First-principles data

## MnFe3PtCo (space group Pmm2)
DFT-r2SCAN results
remark: another spin order may be lower
total magnetic moment per formula unit: 14.48 μB

## RuCo4 (space group C2/m)
optB86b-vdW results
remark: another spin order may be lower
total magnetic moment per formula unit: 4.7 μB